First-principles data

Task: estimate the r²SCAN result for Rh12Ir3Pt (P4/mmm).
Answer: Rh 4d orbital occupancy per atom 8.1, band center ε_4d − E_F of occupied Rh states -3.22 eV, Ir 5d orbital occupancy per atom 7.8, band center ε_5d − E_F of occupied Ir states -3.60 eV, Pt 5d orbital occupancy per atom 8.8 and band center ε_5d − E_F of occupied Pt states -3.92 eV

Q: What does HSE06 give for V2PaBiO8 (I-4m2, No. 119)?
A: The calculated E_g is 1.10 eV.